Simulation summary

- Rb2KTl3Br6 (C2/m): r2SCAN+rVV10 nearest neighbours (K–Br) 3.26 Å, nearest neighbours (Tl–Br) 3.29 Å, nearest neighbours (Rb–Br) 3.37 Å